Calculations on Ba incorporated on the B sublattice in h-BN with DD-RSH-CAM (remark: further charges may be stable) yield a zero phonon line (electron capture at charge 0) of 3.75 eV, a mean phonon energy (electron capture at charge 0) of 120 meV, an emission peak if radiative (electron capture at charge 0) of 2.81 eV and an emission width at 300 K (electron capture at charge 0) of 0.80 eV.
With r²SCAN with HSE06 band edges, we obtain for Ba on Sc's site in Ba2ScSbO6 (Fm-3m) (remark: further charges may be stable) a zero phonon line (electron capture at charge 0) of 4.44 eV, a relaxation energy (electron capture at charge 0) of 1.56 eV, a mean phonon energy (electron capture at charge 0) of 53 meV, a lower bound on the Huang Rhys factor (electron capture at charge 0) of 29.5, a classical barrier to nonradiative capture (electron capture at charge 0) of 1.33 eV and an emission peak if radiative (electron capture at charge 0) of 2.88 eV.
With r²SCAN+rVV10 with HSE06 band edges, we obtain for a Se vacancy in rhombohedral ordered ZnTe0.25Se0.75 (R3m) (site 3a: 0 0 0.56) (remark: further charges may be stable) a zero phonon line (hole capture at charge +1) of 0.91 eV, a mean phonon energy (hole capture at charge +1) of 13 meV and a classical barrier to nonradiative capture (hole capture at charge +1) of 0.00 eV.
Calculations on an Al vacancy in monoclinic ordered In0.125Al0.875N (Cm) (site 2a: 0.09 0 0.67) with r²SCAN with HSE06 band edges yield a zero phonon line (electron capture at charge -2) of 1.65 eV, a relaxation energy (electron capture at charge -2) of 0.66 eV, a mean phonon energy (electron capture at charge -2) of 73 meV, a lower bound on the Huang Rhys factor (electron capture at charge -2) of 9.0, a classical barrier to nonradiative capture (electron capture at charge -2) of 0.38 eV and an emission peak if radiative (electron capture at charge -2) of 1.00 eV.
With r²SCAN with HSE06 band edges, we obtain for a Zn vacancy in orthorhombic ordered Cd0.5Zn0.5S (Pna21) a zero phonon line (electron capture at charge -1) of 1.42 eV, a relaxation energy (electron capture at charge -1) of 0.44 eV, a mean phonon energy (electron capture at charge -1) of 21 meV, a lower bound on the Huang Rhys factor (electron capture at charge -1) of 20.6, a classical barrier to nonradiative capture (electron capture at charge -1) of 0.55 eV and an emission peak if radiative (electron capture at charge -1) of 0.98 eV.
With r²SCAN with HSE06 band edges, we obtain for S incorporated on the F sublattice in matlockite-type SrClF (P4/nmm) a zero phonon line (electron capture at charge 0) of 4.10 eV, a relaxation energy (electron capture at charge 0) of 1.10 eV, a mean phonon energy (electron capture at charge 0) of 29 meV, a lower bound on the Huang Rhys factor (electron capture at charge 0) of 37.4, a classical barrier to nonradiative capture (electron capture at charge 0) of 2.03 eV and an emission peak if radiative (electron capture at charge 0) of 2.99 eV.
With r²SCAN with HSE06 band edges, we obtain for Sr on Zr's site in Sr2Zr3O8 (C2/m) (site 4h at 0 0.26 0.5) a zero phonon line (electron capture at charge -1) of 3.84 eV, a relaxation energy (electron capture at charge -1) of 1.29 eV, a mean phonon energy (electron capture at charge -1) of 48 meV, a lower bound on the Huang Rhys factor (electron capture at charge -1) of 26.8, a classical barrier to nonradiative capture (electron capture at charge -1) of 1.27 eV and an emission peak if radiative (electron capture at charge -1) of 2.55 eV.
With r²SCAN with HSE06 band edges, we obtain for the Zr self-interstitial in monoclinic ZrF4 (P21/c) (remark: further charges may be stable) a zero phonon line (hole capture at charge +2) of 5.58 eV, a relaxation energy (hole capture at charge +2) of 1.41 eV, an emission peak if radiative (hole capture at charge +2) of 4.17 eV and an emission width at 300 K (hole capture at charge +2) of 0.73 eV.
With r²SCAN with HSE06 band edges, we obtain for a F-on-O antisite defect in monoclinic Lu(SeO3)F (P21/m) (2e site (0.08, 0.25, 0.47)) a zero phonon line (electron capture at charge +1) of 3.17 eV, a relaxation energy (electron capture at charge +1) of 2.12 eV, a mean phonon energy (electron capture at charge +1) of 59 meV, a lower bound on the Huang Rhys factor (electron capture at charge +1) of 36.1, a classical barrier to nonradiative capture (electron capture at charge +1) of 0.13 eV and an emission peak if radiative (electron capture at charge +1) of 1.05 eV.
With DFT-HSE06, we obtain for interstitial Zn in alpha-quartz SiO2 (P3221) (remark: further charges may be stable) a zero phonon line (hole capture at charge +1) of 4.57 eV, a relaxation energy (hole capture at charge +1) of 1.99 eV, an emission peak if radiative (hole capture at charge +1) of 2.58 eV and an emission width at 300 K (hole capture at charge +1) of 0.89 eV.
Calculations on the Zr self-interstitial in monoclinic Zr(PO4)F (C2/c) with r²SCAN with HSE06 band edges (remark: further charges may be stable) yield a zero phonon line (hole capture at charge +3) of 3.10 eV, a relaxation energy (hole capture at charge +3) of 1.39 eV, a mean phonon energy (hole capture at charge +3) of 72 meV, a lower bound on the Huang Rhys factor (hole capture at charge +3) of 19.1, a classical barrier to nonradiative capture (hole capture at charge +3) of 0.53 eV and an emission peak if radiative (hole capture at charge +3) of 1.71 eV.
With r²SCAN+rVV10 with HSE06 band edges, we obtain for Zr incorporated on the Y sublattice in orthorhombic CaYCuTeSe2 (Cmcm) (remark: further charges may be stable) a zero phonon line (hole capture at charge 0) of 0.96 eV, a relaxation energy (hole capture at charge 0) of 0.28 eV, a mean phonon energy (hole capture at charge 0) of 22 meV, a lower bound on the Huang Rhys factor (hole capture at charge 0) of 12.7, a classical barrier to nonradiative capture (hole capture at charge 0) of 0.42 eV and an emission peak if radiative (hole capture at charge 0) of 0.68 eV.
With r²SCAN+rVV10 with HSE06 band edges, we obtain for a H vacancy in triclinic C22H8F8 (P-1) (2i site at (0.52, 0.44, 0.86)) a zero phonon line (hole capture at charge -1) of 2.98 eV, a relaxation energy (hole capture at charge -1) of 0.49 eV, a mean phonon energy (hole capture at charge -1) of 110 meV, a classical barrier to nonradiative capture (hole capture at charge -1) of 3.17 eV, an emission peak if radiative (hole capture at charge -1) of 2.49 eV and an emission width at 300 K (hole capture at charge -1) of 0.55 eV.
With r²SCAN with HSE06 band edges, we obtain for Li incorporated on the Sr sublattice in tetragonal ordered Sr0.8Ca0.2O (I4/m) (remark: further charges may be stable) a zero phonon line (electron capture at charge 0) of 3.89 eV, a relaxation energy (electron capture at charge 0) of 0.92 eV, a mean phonon energy (electron capture at charge 0) of 43 meV, a lower bound on the Huang Rhys factor (electron capture at charge 0) of 21.2, a classical barrier to nonradiative capture (electron capture at charge 0) of 2.42 eV and an emission peak if radiative (electron capture at charge 0) of 2.98 eV.
With r²SCAN with HSE06 band edges, we obtain for a Hf-on-Na antisite defect in monoclinic Na5Hf2F13 (C2/m) (site 2a: 0 0 0) a zero phonon line (hole capture at charge +2) of 5.79 eV, a relaxation energy (hole capture at charge +2) of 1.67 eV, a mean phonon energy (hole capture at charge +2) of 57 meV, a lower bound on the Huang Rhys factor (hole capture at charge +2) of 29.5, a classical barrier to nonradiative capture (hole capture at charge +2) of 2.54 eV and an emission peak if radiative (hole capture at charge +2) of 4.12 eV.
Calculations on Ni on Ag's site in K2AgSb (Cmcm) with r²SCAN+rVV10 with HSE06 band edges yield a zero phonon line (electron capture at charge +1) of 1.35 eV, a relaxation energy (electron capture at charge +1) of 0.20 eV, a mean phonon energy (electron capture at charge +1) of 13 meV, a lower bound on the Huang Rhys factor (electron capture at charge +1) of 15.9, a classical barrier to nonradiative capture (electron capture at charge +1) of 1.65 eV and an emission peak if radiative (electron capture at charge +1) of 1.15 eV.